First-principles data

trigonal Ag2Zn3Al4 (P3m1, trigonal)
functional: r2SCAN
E_hull: 92 meV per atom
cohesive energy (E_coh): 2.66 eV/atom
density of states at the Fermi level: 0.29 per eV per atom
band-structure Sommerfeld coefficient γ_band: 6.03 mJ/(mol K²)
density: 6.00 g/cc

tetragonal ordered CoGa0.5Al0.5 (P4/mmm, tetragonal)
functional: r2SCAN
lowest optical phonon frequency at Γ (imaginary shown as negative): 201.7 cm-1
directionally averaged linear coefficient of thermal expansion (CTE) at 300 K: 9.647 ppm/°C
mode-averaged Grüneisen parameter at T = 300 K: 1.772
C_p at 300 K: 45.58 J/(mol K)
S at 298.15 K: 48.26 J/(mol K)

tetragonal Y5Co2Ag (I4/mcm, tetragonal)
functional: r2SCAN
E_hull: 43 meV per atom
cohesive energy (E_coh): 4.21 eV/atom
density of states at the Fermi level: 0.75 per eV per atom
band-structure Sommerfeld coefficient γ_band: 14.08 mJ/(mol K²)
density: 5.79 g/cc

orthorhombic Er2PtAu (Pmc21, orthorhombic)
functional: r²SCAN, harmonic
S_vib(298 K, r2SCAN): 187.2 J/(mol K)
highest Γ-point phonon frequency without LO-TO splitting (r2SCAN): 136 cm-1
softest unstable phonon frequency calculated with the r2SCAN functional (negative, or 0 if there is none): 0 cm-1
r2SCAN-calculated lowest optical vibrational frequency at Γ (minus sign for imaginary modes): 61 cm-1
average phonon frequency (r2SCAN): 92 cm-1
phonon zero-point energy computed with the r2SCAN functional: 17.1 meV per atom

orthorhombic CoNiB2 (Amm2, orthorhombic)
functional: r2SCAN
E_hull: 18 meV per atom
cohesive energy (E_coh): 5.69 eV/atom
density of states at the Fermi level: 0.28 per eV per atom
band-structure Sommerfeld coefficient γ_band: 2.60 mJ/(mol K²)
density: 7.41 g/cc

BaLaTi2O6 (P4/mmm)
functional: PBEsol+DMFT
linear specific heat coefficient γ: 10.98 mJ/(mol K²)

tetragonal RuRhAl2 (P4/mmm, tetragonal)
functional: r2SCAN
S at 298.15 K: 96.08 J/(mol K)

orthorhombic Ti3C2N (Immm, orthorhombic)
functional: r2SCAN
vibrational contribution to the entropy at 50 K: 1.2 J/(mol K)
vibrational contribution to the entropy at 100 K: 9.6 J/(mol K)
vibrational contribution to the entropy at 200 K: 42.6 J/(mol K)
vibrational contribution to the entropy at 298 K: 78.6 J/(mol K)
vibrational contribution to the entropy at 600 K: 163.8 J/(mol K)
vibrational contribution to the entropy at 1000 K: 235.8 J/(mol K)

trigonal TiPt2S3Se3 (P3m1, trigonal)
functional: PBEsol+DMFT
linear specific heat coefficient γ: 1.710 mJ/(mol K²)

orthorhombic Mg3Pt2Ga3 (Cmcm, orthorhombic)
functional: r2SCAN
E_hull: 59 meV per atom
cohesive energy (E_coh): 3.74 eV/atom
density of states at the Fermi level: 0.35 per eV per atom
band-structure Sommerfeld coefficient γ_band: 6.56 mJ/(mol K²)
density: 7.82 g/cc
SOC-corrected formation energy: -0.598 eV/atom

cubic iron monosilicide (FeSi) (Pm-3m, cubic)
functional: PBEsol+DMFT
linear specific heat coefficient γ: 1.678 mJ/(mol K²)
measured: FeSi (cubic, P213): Sommerfeld coefficient 5.1 mJ/(mol K²) (linear term below 0.1 K, from defect-induced carriers)

monoclinic Ca3PdSb3 (C2/m, monoclinic)
functional: r²SCAN+rVV10
E_hull: 66 meV per atom
cohesive energy (E_coh): 3.77 eV/atom
density of states at the Fermi level: 0.38 per eV per atom
band-structure Sommerfeld coefficient γ_band: 6.30 mJ/(mol K²)
density: 5.29 g/cc
SOC-corrected formation energy: -0.990 eV/atom

tetragonal Fe5Ni4 (I4/mmm, tetragonal)
functional: r2SCAN
molar heat capacity at constant volume at 50 K: 36.0 J/(mol K)
molar heat capacity at constant volume at 100 K: 117.0 J/(mol K)
molar heat capacity at constant volume at 200 K: 186.3 J/(mol K)
molar heat capacity at constant volume at 298 K: 206.1 J/(mol K)
molar heat capacity at constant volume at 600 K: 219.6 J/(mol K)
molar heat capacity at constant volume at 1000 K: 222.3 J/(mol K)

orthorhombic Fe5Si3 (Cmmm, orthorhombic)
functional: r2SCAN
E_hull: 38 meV per atom
cohesive energy (E_coh): 4.87 eV/atom
density of states at the Fermi level: 0.24 per eV per atom
band-structure Sommerfeld coefficient γ_band: 4.48 mJ/(mol K²)
density: 7.24 g/cc
measured: Fe5Si3 (hexagonal, P63/mcm): density 6.55 g/cm³

tetragonal SrCu2Sn2 (P4/nmm, tetragonal)
functional: r2SCAN
E_hull: 22 meV per atom
cohesive energy (E_coh): 3.57 eV/atom
density of states at the Fermi level: 0.39 per eV per atom
band-structure Sommerfeld coefficient γ_band: 4.60 mJ/(mol K²)
density: 6.80 g/cc
SOC-corrected formation energy: -0.352 eV/atom

tetragonal Y2Ni3IrGa4 (P-4m2, tetragonal)
functional: r2SCAN
E_hull: 19 meV per atom
cohesive energy (E_coh): 4.73 eV/atom
density of states at the Fermi level: 0.60 per eV per atom
band-structure Sommerfeld coefficient γ_band: 14.0 mJ/(mol K²)
density: 8.37 g/cc
SOC-corrected formation energy: -0.664 eV/atom

NiRh4Pt5 (Pmmm)
functional: r2SCAN
E_hull: 21 meV per atom
cohesive energy (E_coh): 5.52 eV/atom
density of states at the Fermi level: 1.41 per eV per atom
band-structure Sommerfeld coefficient γ_band: 33.2 mJ/(mol K²)
density: 16.79 g/cc
SOC-corrected formation energy: -0.041 eV/atom

tetragonal Rh5Pt4 (I4/mmm, tetragonal), uniaxial [110] strain of -0.75%
functional: PBEsol+DMFT
linear specific heat coefficient γ: 43.389 mJ/(mol K²)

orthorhombic BiScO4 (Cmmm, orthorhombic)
functional: r2SCAN
vibrational contribution to the entropy at 50 K: 7.2 J/(mol K)
vibrational contribution to the entropy at 100 K: 27.6 J/(mol K)
vibrational contribution to the entropy at 200 K: 75.6 J/(mol K)
vibrational contribution to the entropy at 298 K: 117.0 J/(mol K)
vibrational contribution to the entropy at 600 K: 208.2 J/(mol K)
vibrational contribution to the entropy at 1000 K: 281.4 J/(mol K)

orthorhombic iron monoboride (FeB) (Pnma, orthorhombic), constrained to the VB lattice
functional: PBEsol+DMFT
linear specific heat coefficient γ: 20.76 mJ/(mol K²)
measured: unstrained FeB (Pnma): Sommerfeld coefficient 10.33 mJ/(mol K²)

amorphous Co62Cr20Si18
functional: r2SCAN
remark: a learned potential made the glass; some cells are partly ordered
phonon entropy S_ph (T = 300 K): 3.33 k_B per atom
zero-point energy (ZPE): 40.6 meV per atom

triclinic CdCON2H4Cl2 (P-1, triclinic)
functional: r²SCAN+rVV10
vibrational contribution to the entropy at 50 K: 30 J/(mol K)
vibrational contribution to the entropy at 100 K: 78 J/(mol K)
vibrational contribution to the entropy at 200 K: 154 J/(mol K)
vibrational contribution to the entropy at 298 K: 211 J/(mol K)
vibrational contribution to the entropy at 600 K: 336 J/(mol K)
vibrational contribution to the entropy at 1000 K: 444 J/(mol K)

rhombohedral Ti3Mg2 (R-3m, rhombohedral)
functional: PBEsol+DMFT
linear specific heat coefficient γ: 38.550 mJ/(mol K²)

hexagonal HfAg2Zn3 (P6/mmm, hexagonal)
functional: r2SCAN
E_hull: 150 meV per atom
cohesive energy (E_coh): 2.77 eV/atom
density of states at the Fermi level: 0.30 per eV per atom
band-structure Sommerfeld coefficient γ_band: 4.26 mJ/(mol K²)
density: 9.87 g/cc
SOC-corrected formation energy: -0.013 eV/atom

Sc4MgIr3 (R-3m)
functional: r2SCAN
E_hull: 0.0 meV per atom
cohesive energy (E_coh): 5.81 eV/atom
density of states at the Fermi level: 0.32 per eV per atom
band-structure Sommerfeld coefficient γ_band: 5.92 mJ/(mol K²)
density: 9.29 g/cc
SOC-corrected formation energy: -0.896 eV/atom

orthorhombic Ca2GaSbSe5 (Cmc21, orthorhombic)
functional: r²SCAN+rVV10
vibrational contribution to the entropy at 50 K: 47.7 J/(mol K)
vibrational contribution to the entropy at 100 K: 135.9 J/(mol K)
vibrational contribution to the entropy at 200 K: 266.4 J/(mol K)
vibrational contribution to the entropy at 298 K: 350.1 J/(mol K)
vibrational contribution to the entropy at 600 K: 504.0 J/(mol K)
vibrational contribution to the entropy at 1000 K: 618.3 J/(mol K)

chalcopyrite CuGaSe2 (I-42d)
functional: PET-OMAD-S (machine-learned potential)
lowest optical phonon frequency at Γ (imaginary shown as negative): 59.91 cm-1
directionally averaged linear coefficient of thermal expansion (CTE) at 300 K: 8.086 ppm/°C
mode-averaged Grüneisen parameter at T = 300 K: 0.888
C_p at 300 K: 95.20 J/(mol K)
S at 298.15 K: 147.56 J/(mol K)
measured: linear thermal expansion coefficient 5 10⁻⁶/K (chalcopyrite, along c)

orthorhombic titanium monosulfide (TiS) (Pnma, orthorhombic)
functional: r2SCAN
E_hull: 59 meV per atom
cohesive energy (E_coh): 5.41 eV/atom
density of states at the Fermi level: 0.44 per eV per atom
band-structure Sommerfeld coefficient γ_band: 2.06 mJ/(mol K²)
density: 4.37 g/cc
measured: TiS (P63/mmc): density 4.46 g/cm³

bulk CuAl
functional: r2SCAN
volume change relative to the constituent elements: 0.0821 %
formation enthalpy: -46.0 kJ/mol
formation energy relative to competing phases: -6.4 kJ/mol

Ca4Cu2Al3 (C2/m)
functional: r2SCAN
E_hull: 53 meV per atom
cohesive energy (E_coh): 3.20 eV/atom
density of states at the Fermi level: 0.48 per eV per atom
band-structure Sommerfeld coefficient γ_band: 10.17 mJ/(mol K²)
density: 2.83 g/cc

amorphous Sn0.52Si0.26Zn0.22Ox
functional: r²SCAN+rVV10
remark: a learned potential made the glass
phonon entropy S_ph (T = 300 K): 2.27 k_B per atom
zero-point energy (ZPE): 76.8 meV per atom

Al2Ni3In (R-3m)
functional: PBEsol+DMFT
linear specific heat coefficient γ: 10.014 mJ/(mol K²)